Computed values

vdW-DF3-opt1 run on YScIn2N4 (I-4m2), (100) surface, 9.4 Å film finished: surface ionization energy = 4.19 eV